| Crystal | Space group | Functional | Remark | Result |
|---|---|---|---|---|
| rhombohedral SrSiF | R-3m | DFT (LDA) | - | volume of the unit cell (hexagonal axes) 342.2 Å³; number of formula units Z 6 |
| AuInSb | F-43m | WC | - | volume of the unit cell (Z = 4) 304.7 Å³ |
| orthorhombic Ta₃W | Immm | DFT-r2SCAN | - | unit-cell volume (Z = 2) 139.5 Å³; volume per atom 17.44 Å³ |
| tetragonal Y₃Ni₂O₆ | I4/mmm | MACE-MPA-0 (machine-learned potential) | - | volume of the unit cell 274.8 Å³; number of formula units Z 2 |
| D022 Mn₃Ga | - | DFT-PBEsol | - | volume of the conventional unit cell (8 atoms) 96.48 Å³; volume per atom 12.06 Å³ |
| rhombohedral Al₃InSb₃As | R3m | MACE-MPA-0 (machine-learned potential) | - | volume of the unit cell (hexagonal axes) 709.3 Å³; number of formula units Z 3 |
| orthorhombic Cr₂MoSi | Ama2 | DFT-r2SCAN | - | volume of the conventional unit cell (Z = 4) 199.0 Å³ |
| orthorhombic Hf₃NbC₂N₂ | Pmm2 | DFT-PBEsol | - | cell volume (8 atoms) 92.50 Å³ |
| LaYPt2B2N2 | P4mm | DFT (LDA) | - | conventional cell volume (Z = 1) 106.6 Å³ |
| zinc-blende GaSb | F-43m | AM05 | - | unit cell volume 234.3 Å³; number of formula units Z 4 |
| hexagonal LiMgBS₃ | P6₃22 | DFT-r2SCAN | - | unit cell volume 196.6 Å³; number of atoms in the cell 12; volume per atom 16.38 Å³ |
| cubic ordered Ta₀.₃₇₅Nb₀.₆₂₅ | Im-3m | DFT-PBEsol | - | unit cell volume (16 atoms) 281.5 Å³ |
| BeGeN2 | P3m1 | r²SCAN+rVV10 | - | cell volume (Z = 1) 33.96 Å³ |
| Na2Mg(CO3)2 | R-3 | r²SCAN, at 300 K with vibrations | - | unit cell volume (hexagonal axes) 350.8 Å³; number of atoms in the cell 33 |
| TiV4W | F-43m | HSE03 | - | unit cell volume (24 atoms) 338.4 Å³ |
| monoclinic Li₂MnSiO₄ | Pc | DFT-HSE06 | - | volume of the conventional unit cell 170.6 Å³; number of formula units Z 2 |
| tetragonal TaTi₅C₃N₃ | P4mm | DFT (LDA) | - | cell volume V 115.7 Å³; number of atoms in the cell 12 |
| monoclinic ordered NbS₂I₀.₅Br₁.₅ | Cm | r²SCAN+rVV10 | - | cell volume V 490.4 Å³; number of atoms in the cell 20 |
| monoclinic PbTiO₃ | C2/m | BLYP | - | unit cell volume 299.2 Å³; number of atoms in the cell 20 |
| orthorhombic Hg₅STe₄ | Imm2 | Stillinger-Weber (force field) | - | volume of the unit cell 634.4 Å³; number of formula units Z 2; volume per atom 31.72 Å³ |
| Ge3Se4O2 | P1 | r²SCAN-L | - | unit cell volume 210.9 Å³; number of atoms in the cell 9 |
| Li2CaAg2Sb2 | R-3m | DFT-r2SCAN | - | unit-cell volume (hexagonal axes, 21 atoms) 460.8 Å³ |
| monoclinic Cu₂ZnSnS₂Se₂ | C2 | GAM | - | volume of the unit cell 372.2 Å³; number of atoms in the cell 16 |
| tetragonal BaLaFeO₄ | I4mm | DFT-PBEsol | doubtful | cell volume V 194.0 Å³; number of formula units Z 2 |
| orthorhombic Ag₃GeF₆ | Pnnm | DFT-r2SCAN | - | unit cell volume (Z = 2) 274.0 Å³ |
| monoclinic Ba₂Ag₂S₂Se | C2/m | DFT-PBEsol | - | cell volume 381.4 Å³; number of atoms in the cell 14; volume per atom 27.24 Å³ |
| Mo2P3 | P-6m2 | DFT (LDA) | - | unit cell volume (Z = 1) 74.90 Å³ |
| zinc-blende SnC | - | SevenNet-0 (machine-learned potential) | - | volume of the unit cell 131.5 Å³; number of formula units Z 4; volume per atom 16.44 Å³ |
| orthorhombic TiAuZnGa | Pmmm | DFT-HSE06 | - | unit cell volume 63.06 Å³; number of formula units Z 1 |
| monoclinic Ba₃Cu₂P₄ | C2/m | PET-OMat-S (machine-learned potential) | - | volume of the conventional unit cell 426.3 Å³; number of atoms in the cell 18 |
| hexagonal NaAlSi | P6₃/mmc | DFT-r2SCAN | - | unit-cell volume 139.7 Å³; number of formula units Z 2; volume per atom 23.29 Å³ |
| wurtzite CdTe | P63mc | SevenNet-l3i5 (machine-learned potential) | - | volume of the conventional unit cell 145.6 Å³; number of atoms in the cell 4 |